DFT results

[DFT-r2SCAN] ScO (P6₃/mmc, #194): O quadrupolar coupling constant C_Q (absolute value) = 1.76 MHz, highest zero-field quadrupole resonance frequency of the O nuclei = 0.527 MHz
[DFT-PBEsol] Cd₂Sc₃AlO₈ (R-3m, #166): calculated minimum direct band gap = 2.502 eV